CoMnBaP<sub>2</sub> [I-4m2] by r2SCAN -> volume of the conventional unit cell 179.4 Å³, number of atoms in the cell 10
ZnMg<sub>4</sub>CdTe<sub>6</sub> [Cm] by r2SCAN -> volume of the conventional unit cell 794.7 Å³, number of atoms in the cell 24, volume per atom 33.11 Å³
Au<sub>4</sub>PtSr [P-6m2] by PBEsol -> volume of the conventional unit cell (6 atoms) 121.0 Å³, volume per atom 20.16 Å³
rutile HfO<sub>2</sub> by MACE-MPA-0 (machine-learned potential) -> volume of the conventional unit cell (Z = 2) 76.42 Å³
wurtzite-stannite SnZnAg<sub>2</sub>S<sub>4</sub> by PBEsol -> volume of the conventional unit cell (16 atoms) 355.9 Å³
NiHfSi<sub>4</sub> [R-3m] by PET-OMat-S (machine-learned potential) -> volume of the conventional unit cell (hexagonal axes) 282.2 Å³, number of atoms in the cell 18
ordered Sn<sub>0.25</sub>Si<sub>0.75</sub>O<sub>2</sub> [Immm] by SevenNet-l3i5 (machine-learned potential) -> volume of the conventional unit cell (24 atoms) 218.2 Å³
RuCoSi4 [R-3m] by SevenNet-l3i5 (machine-learned potential) -> volume of the conventional unit cell (hexagonal axes, Z = 3) 250.5 Å³
Al<sub>4</sub>Ni<sub>5</sub>Si [P4/mmm] by PBEsol -> volume of the conventional unit cell 115.5 Å³, number of formula units Z 1
ordered Mg<sub>0.5</sub>Cd<sub>0.5</sub> [P4/mmm] by HSE06 (remark: doubtful: it relaxed to a cell whose proportions differ from the given one's by over 8%) -> volume of the conventional unit cell (2 atoms) 42.86 Å³, volume per atom 21.43 Å³
Mn<sub>4</sub>AsCl<sub>5</sub> [P-1] by r²SCAN+U+rVV10 -> volume of the conventional unit cell 443.4 Å³, number of formula units Z 2, volume per atom 22.17 Å³
Sn3N4 [I-43d] by PBEsol -> volume of the conventional unit cell (Z = 4) 409.6 Å³
In<sub>10</sub>CuAgS<sub>16</sub> [P-4m2] by r2SCAN -> volume of the conventional unit cell (Z = 1) 630.8 Å³
Be4Te3O [P-43m] by rMS-RPBEl -> volume of the conventional unit cell 143.7 Å³, number of atoms in the cell 8, volume per atom 17.96 Å³
Au2HgSiSTe3 [Cm] by HSE06 -> volume of the conventional unit cell 460.0 Å³, number of atoms in the cell 16, volume per atom 28.75 Å³
vacancy-ordered double perovskite Cs2SnBr6 [Fm-3m] by HSE06+D3 -> volume of the conventional unit cell 1239 Å³, number of formula units Z 4
V<sub>2</sub>AgO<sub>6</sub> [P-1] by r²SCAN+U -> volume of the conventional unit cell (9 atoms) 104.3 Å³
Ga<sub>2</sub>AlInN<sub>3</sub>P [Pm] by LDA -> volume of the conventional unit cell 111.4 Å³, number of formula units Z 1
ScLaSi<sub>2</sub>O<sub>7</sub> [C2] by PBEsol -> volume of the conventional unit cell (Z = 2) 279.2 Å³
Cd<sub>2</sub>Au [Fm-3m] by r2SCAN -> volume of the conventional unit cell (12 atoms) 275.2 Å³
NaF<sub>5</sub> [I4<sub>1</sub>/amd] by SG4 -> volume of the conventional unit cell 332.6 Å³, number of atoms in the cell 24
Mn<sub>2</sub>BaP<sub>2</sub> [I4/mmm] by PBEsol -> volume of the conventional unit cell 177.4 Å³, number of formula units Z 2
TaAc<sub>3</sub>O<sub>7</sub> [Cmcm] by r2SCAN -> volume of the conventional unit cell 715.4 Å³, number of formula units Z 4
HfZrTiN3 [Imm2] by PET-MAD-S 1.6 (machine-learned potential) -> volume of the conventional unit cell 134.2 Å³, number of formula units Z 2